Computed values

- Cs₃Au₃P₂ [R-3m]: a model fitted to full electron-phonon transport (PBEsol, on bands fitted to HSE06's, with spin-orbit coupling) peak directionally averaged thermoelectric power factor for holes, predicted by a model fit to full matrix elements 3.1 μW/(cm K²)
- chalcopyrite CuBS₂, carriers: holes: a model fitted to full electron-phonon transport (PBEsol, on bands fitted to HSE06's, with spin-orbit coupling) peak directionally averaged thermoelectric power factor for holes, predicted by a model fit to full matrix elements 30 μW/(cm K²)